First-principles data

| Crystal | Space group | Method | Remark | Result |
|---|---|---|---|---|
| monoclinic PtCu<sub>3</sub> intermetallic | P2/m, no. 10 | DFT-PBE | - | cell volume 52.69 Å³; number of formula units Z 1 |
| monoclinic indium gallium aluminum nitride In<sub>2</sub>Ga<sub>3</sub>AlN<sub>6</sub> | Cm, no. 8 | GFN1-xTB (tight binding) | - | cell volume 339.7 Å³; number of atoms in the cell 24 |
| B2 PdTi | - | DFT-PBE | - | cell volume (Z = 1) 32.02 Å³ |
| NbWC | P3m1 | vdW-DF-C09 | - | cell volume (Z = 1) 39.30 Å³; volume per atom 13.10 Å³ |
| delta-zirconium dihydride | Fm-3m, no. 225 | MACE-MPA-0 (machine-learned potential) | - | cell volume (Z = 4) 111.7 Å³ |
| cubic antiperovskite SnBa<sub>3</sub>O | - | rSCAN | - | cell volume 163.2 Å³; number of formula units Z 1 |
| tetragonal ordered AlSb<sub>0.5</sub>As<sub>0.5</sub> | P-4m2, no. 115 | PET-OMAD-S (machine-learned potential) | - | cell volume (4 atoms) 103.6 Å³ |
| tetragonal protactinium osmium iridium boride Pa<sub>2</sub>Os<sub>2</sub>Ir<sub>4</sub>B | I4/mmm, no. 139 | DFT-r2SCAN | - | cell volume (18 atoms) 282.2 Å³; volume per atom 15.68 Å³ |
| hexagonal Sc<sub>2</sub>Co<sub>3</sub>Ga intermetallic | P6<sub>3</sub>/mmc, no. 194 | SOGGA | - | cell volume 162.0 Å³; number of formula units Z 2 |
| orthorhombic silver silicide Ag<sub>3</sub>Si | Pmm2, no. 25 | DFT-HSE06 | - | cell volume 67.94 Å³; number of formula units Z 1 |
| orthorhombic V<sub>6</sub>Cr<sub>2</sub>Mo<sub>3</sub>In intermetallic | Immm, no. 71 | SevenNet-l3i5 (machine-learned potential) | - | cell volume (24 atoms) 344.6 Å³; volume per atom 14.36 Å³ |
| orthorhombic Ti<sub>2</sub>CN | Pmmn, no. 59 | DFT-PBEsol | - | cell volume 77.02 Å³; number of atoms in the cell 8 |
| Zn3Te2S | P3m1 | r²SCAN+rVV10 | - | cell volume (6 atoms) 151.0 Å³; volume per atom 25.16 Å³ |
| tetragonal titanium copper silicide TiCu<sub>2</sub>Si | P4/mmm, no. 123 | DFT-HSE06 | doubtful: it relaxed to a cell whose proportions differ from the given one's by over 8% | cell volume (4 atoms) 53.38 Å³ |
| Al₉RhMoW | P312 | DFT-r2SCAN | - | cell volume 178.8 Å³; number of atoms in the cell 12 |
| trigonal lithium gadolinium arsenide Li<sub>3</sub>GdAs<sub>2</sub> | P-3m1, no. 164 | DFT-PBEsol | - | cell volume (6 atoms) 103.3 Å³ |
| monoclinic ZnIO<sub>4</sub>H | Cc, no. 9 | r²SCAN+rVV10 | - | cell volume 385.3 Å³; number of atoms in the cell 28; volume per atom 13.76 Å³ |
| Cr3CuC | Pm-3m | DFT-r2SCAN | - | cell volume 54.47 Å³; number of formula units Z 1; volume per atom 10.89 Å³ |
| monoclinic strontium copper oxide SrCu<sub>2</sub>O<sub>3</sub> | P2/m, no. 10 | DFT-r2SCAN | - | cell volume (Z = 1) 79.55 Å³; volume per atom 13.26 Å³ |
| orthorhombic lithium thallium iodide Li<sub>3</sub>TlI<sub>4</sub> | Cmmm, no. 65 | DFT-r2SCAN | - | cell volume 512.1 Å³; number of formula units Z 2 |
| Ni3Ti-type Pd<sub>3</sub>Ti | - | rVV10 | - | cell volume (16 atoms) 247.2 Å³; volume per atom 15.45 Å³ |
| Au2IrO3 | Pm | DFT-r2SCAN | - | cell volume (78 atoms) 1122 Å³; volume per atom 14.38 Å³ |
| orthorhombic tin(II) sulfide | Pnma, no. 62 | DFT-PBEsol | - | cell volume 187.3 Å³; number of atoms in the cell 8 |
| monoclinic molybdenum diphosphide | C2/m, no. 12 | DFT-PBE | - | cell volume (Z = 4) 177.0 Å³ |